First-principles data

- tetragonal Ag2Mg4Y (P4_2/mnm): DFT (r2SCAN) unscreened plasma energy of free electrons 4.86 eV, least unscreened plasma energy over polarisations 4.44 eV, lowest plasmon 10.73 eV, plasmonic quality −ε1/ε2 at 633 nm 1.1, sunlight absorbed by an opaque piece 26 %, daylight through a 10 nm film 30 %
- orthorhombic V2CrC (Cmcm): AM05 (remark: doubtful: it includes the strain energy of another functional's geometry) formation energy -0.26 eV per atom